First-principles data

Calculations on the (103) facet of DyMn2Si2 in I4/mmm, No. 139 with DFT-r2SCAN (remark: on (103), N next to Dy and Mn, H to Dy and Si) yield an energy barrier for dissociating gaseous NH3 on the surface (r²SCAN) of 0.33 eV, a r²SCAN barrier height ΔE‡ for dissociating adsorbed NH3 of 1.30 eV, a TS energy for NH3 bond scission calculated with the r2SCAN meta-GGA of 0.328 eV and an adsorption energy ΔE_ads of NH3 dissociated into neighboring fragments, calculated with r2SCAN of -0.95 eV. Calculations on the (010) facet of LaZn3Ge in Cmcm, No. 63 with DFT-r2SCAN (remark: on the Ge side of (010), N next to La, H to Ge and La) yield an energy barrier for dissociating gaseous NH3 on the surface (r²SCAN) of 0.12 eV, a r²SCAN barrier height ΔE‡ for dissociating adsorbed NH3 of 0.88 eV, a TS energy for NH3 bond scission calculated with the r2SCAN meta-GGA of 0.119 eV and an adsorption energy ΔE_ads of NH3 dissociated into neighboring fragments, calculated with r2SCAN of -0.96 eV.